Calculated properties

Compound & Space group & Method & Result \\
\hline
C5H5ClIN & P21/m & rVV10 & volume of the conventional unit cell (Z = 2) 360.3 Å³; volume per atom 13.86 Å³ \\
Pt$_3$Cs$_2$Te$_4$ & Fmmm, #69 & r²SCAN & volume of the conventional unit cell 1250 Å³; number of atoms in the cell 36 \\